DFT results

According to r2SCAN, Ba$_3$RhSe$_5$ (C2/m, #12) has a net magnetization of 0.00 Bohr magnetons per atom.